- Zr4RhAl (#97): r2SCAN meta-GGA DOS at the Fermi level 0.80 per eV per atom
- La3SbAs (#62): r2SCAN+rVV10 DOS at the Fermi level 0.42 per eV per atom
- LaCo6Ga6 (#71): r2SCAN meta-GGA DOS at the Fermi level 0.42 per eV per atom
- GdCuGe (P63/mmc): r2SCAN meta-GGA DOS at the Fermi level 0.22 per eV per atom